Calculated properties

YCo2BP (I4mm) by DFT (r2SCAN) -> states at the Fermi level 0.39 per eV per atom
MgAgAu14 (P4/mmm) by DFT (r2SCAN) -> states at the Fermi level 0.27 per eV per atom
La2MgIr4Ga3 (P-4m2) by DFT (r2SCAN) -> states at the Fermi level 0.41 per eV per atom
VCu4ZnAl2 (P4/mmm) by DFT (r2SCAN) -> states at the Fermi level 0.28 per eV per atom
ScNiRhIr (Pmmm) by DFT (r2SCAN) -> states at the Fermi level 0.91 per eV per atom
Pa2Os3Si (R-3m) by DFT (r2SCAN) -> states at the Fermi level 1.00 per eV per atom
Ti2IrZn5 (Pbam) by DFT (r2SCAN) -> states at the Fermi level 0.50 per eV per atom
HfIn2 (Cmcm) by DFT (r2SCAN) -> states at the Fermi level 0.58 per eV per atom
YbPdZn (Pnma) by DFT (r2SCAN) -> states at the Fermi level 0.67 per eV per atom
MnHf3Se8 (R-3m) by r²SCAN+rVV10 -> states at the Fermi level 0.16 per eV per atom
Hf5Ir6Zn (Immm) by DFT (r2SCAN) -> states at the Fermi level 0.42 per eV per atom
TaCoIrCu (F-43m) by DFT (r2SCAN) -> states at the Fermi level 0.41 per eV per atom
KAu3In4 (P4/mmm) by DFT (r2SCAN) -> states at the Fermi level 0.39 per eV per atom
Cu2GeO3 (Imm2) by DFT (r2SCAN) -> states at the Fermi level 0.017 per eV per atom
Cs2CrBr6 (Fm-3m) by r²SCAN+U+rVV10 -> states at the Fermi level 1.05 per eV per atom
Sc5Pt9Ge7 (P-6) by DFT (r2SCAN) -> states at the Fermi level 0.19 per eV per atom
Y6Co2In (Immm) by DFT (r2SCAN) -> states at the Fermi level 0.67 per eV per atom
TaPd5P (P4/mmm) by DFT (r2SCAN) -> states at the Fermi level 0.59 per eV per atom
SrRhGa2 (Cmcm) by DFT (r2SCAN) -> states at the Fermi level 0.47 per eV per atom
Pt7AlSn2 (I4/mmm) by DFT (r2SCAN) -> states at the Fermi level 0.48 per eV per atom
La2AgAu4Zn3 (P-4m2) by DFT (r2SCAN) -> states at the Fermi level 0.58 per eV per atom
Ba2SrLaO4 (P2/m) by DFT (r2SCAN) -> states at the Fermi level 0.23 per eV per atom
V2CoIr5 (Pbam) by DFT (r2SCAN) -> states at the Fermi level 0.41 per eV per atom
HfVGe (I4/mmm) by DFT (r2SCAN) -> states at the Fermi level 0.33 per eV per atom
ZnGa4Al (C2/c) by DFT (r2SCAN) -> states at the Fermi level 0.37 per eV per atom
RbBa2TeO6 (P21/c) by DFT (r2SCAN) -> states at the Fermi level 0.29 per eV per atom
MgPd6Au2 (P42/mnm) by DFT (r2SCAN) -> states at the Fermi level 0.74 per eV per atom
NiAuSe2 (P63/mmc) by DFT (r2SCAN) -> states at the Fermi level 0.30 per eV per atom
ScMg14In (P4/mmm) by DFT (r2SCAN) -> states at the Fermi level 0.57 per eV per atom
Pd4BiAs2 (P42/mnm) by DFT (r2SCAN) -> states at the Fermi level 0.34 per eV per atom
PdPt6Ag (Amm2) by DFT (r2SCAN) -> states at the Fermi level 1.47 per eV per atom
CuZr5S10 (P1) by DFT (r2SCAN) -> states at the Fermi level 0.37 per eV per atom